Within r2SCAN shifted to the HSE06 gap, Ho1 P1 S1 in Pnma is found to have a refractive index n (λ → ∞) of 3.27, an electronic part of the relative permittivity (εel) of 10.7, a real refractive index (589 nm) of 3.68, a birefringence in the long-wavelength limit of 0.423, an optical birefringence at 589 nm of 0.783 and a threshold energy for direct absorption of 1 per micrometer of 0.81 eV.
Within r2SCAN+rVV10 shifted to the HSE06 gap, C10H8CoN6O4S2 in P-1 is found to have a refractive index n (λ → ∞) of 2.03, an electronic part of the relative permittivity (εel) of 4.14, a real refractive index (589 nm) of 2.24, a birefringence in the long-wavelength limit of 0.533, an optical birefringence at 589 nm of 0.692 and a threshold energy for direct absorption of 1 per micrometer of 2.19 eV.